DFT results

Q: What does r²SCAN+rVV10 with HSE06 band edges give for tetragonal TiAl<sub>3</sub>(112) on tetragonal NiSi<sub>3</sub>P<sub>4</sub>(102) (remark: this method failed a lab check: a barrier's change between two metals on one substrate)?
A: The electron barrier is 0.485 eV and the hole barrier is 0.428 eV.

Task: estimate the r²SCAN+rVV10 with HSE06 band edges result for Sb(0001) on K-ended KMgF3(001) (cubic perovskite structure).
Answer: electron barrier 5.94 eV

Q: What does r²SCAN with HSE06 band edges give for Ga on top of AlN(10-10) (remark: this method failed its lab check)?
A: The electron barrier is 2.35 eV and the hole barrier is 3.26 eV.

Task: estimate the r²SCAN+rVV10 with HSE06 band edges result for α-Co<sub>2</sub>Si(100) on cubic CaS(100) (remark: this method failed a lab check: a barrier's change between two metals on one substrate).
Answer: electron barrier 1.25 eV and hole barrier 2.15 eV